Calculated properties

Crystal & Symmetry & Case & Theory & Remark & Result \\
\hline
Ba2PtZn3Ga4 & #115 & - & r²SCAN & - & permittivity at 633 nm (ε1) -8.2; permittivity at 633 nm (ε2) 17 \\
GdTaO4 & P2/c & - & PBEsol & - & strongest infrared line 639 cm-1; strongest infrared line's intensity 1210 km/mol; total infrared intensity 6151 km/mol; highest polar longitudinal frequency 810 cm-1 \\
GaSe & C2/m & - & r2SCAN+rVV10 & - & mean Bader charge (Ga) 0.76 e; mean Bader charge (Se) -0.76 e \\
Na4TeO5 & #2 & holes & HSE06 + spin-orbit coupling & The holes are so heavy that they may hop rather than move in bands, which the calculation assumes & highest power factor over relaxation time (300 K) 6.2 ×10¹⁰ W/(m K² s); highest power factor over relaxation time (600 K) 6.5 ×10¹⁰ W/(m K² s); highest power factor over relaxation time (900 K) 5.9 ×10¹⁰ W/(m K² s) \\
MnCuGa2 & P4/mmm & - & r²SCAN & - & site moments (Mn) 3.36 μB; site moments (Cu) -0.05 μB; site moments (Ga) -0.09 μB \\
Sr3Ag8Zn3 & C2/m & - & r²SCAN & - & states at the Fermi level per eV per atom of its element (Sr 4d) 0.56; states at the Fermi level per eV per atom of its element (Ag 4d) 0.033; states at the Fermi level per eV per atom of its element (Zn 3d) 0.005 \\
Cu2In2SeS3 & #5 & V_In, optimal growth conditions for forming the defect & r2SCAN with HSE06 band edges & further charges may be stable & formation energy with Fermi level at valence band top (charge 0) 2.47 eV; formation energy with Fermi level at valence band top (charge -1) 2.69 eV; formation energy with Fermi level at valence band top (charge -2) 3.53 eV; formation energy with Fermi level at valence band top (charge -3) 4.28 eV \\
ScCo & Pm-3m & - & r2SCAN, quasi-harmonic to first order & - & mean linear thermal expansion at 300 K by r2SCAN 11.2 10⁻⁶/K; mean linear thermal expansion from 300 to 1000 K by r2SCAN 12.0 10⁻⁶/K; mean Grüneisen parameter at 300 K by r2SCAN 1.32; thermal pressure coefficient at 300 K by r2SCAN 3.29 MPa/K \\
ZnGaAlTe3Se & #1 & - & r2SCAN+rVV10 & - & nearest neighbours (Al–Se) 2.41 Å; nearest neighbours (Ga–Se) 2.45 Å; nearest neighbours (Zn–Se) 2.48 Å; nearest neighbours (Ga–Te) 2.62 Å \\
MgCdGe2As4 & #82 & (101) surface plane, terminated by half a layer of As over Cd, from the bulk band edges & HSE06 & - & surface electron affinity 3.77 eV \\
Ta6VAl & #200 & - & r²SCAN & - & states at Fermi level with spin-orbit coupling 0.88 per eV per atom; cohesive energy with spin-orbit coupling 6.75 eV/atom \\
NiSi(001)/ZrSiO4(110) interface & - & - & r2SCAN+rVV10 & - & shortest distance across 1.76 Å; interface dipole 0.392 eV \\